DFT results

PbS (Pnma), n-type conduction; HSE06 with spin–orbit coupling; peak relaxation-time-normalized power factor at 300 K 19 ×10¹⁰ W/(m K² s); peak relaxation-time-normalized power factor at 600 K 52 ×10¹⁰ W/(m K² s); peak relaxation-time-normalized power factor at 900 K 87 ×10¹⁰ W/(m K² s)
VBiO₄ (Pbcn), n-type conduction; HSE06 with spin–orbit coupling; peak relaxation-time-normalized power factor at 300 K 23 ×10¹⁰ W/(m K² s); peak relaxation-time-normalized power factor at 600 K 44 ×10¹⁰ W/(m K² s); peak relaxation-time-normalized power factor at 900 K 53 ×10¹⁰ W/(m K² s)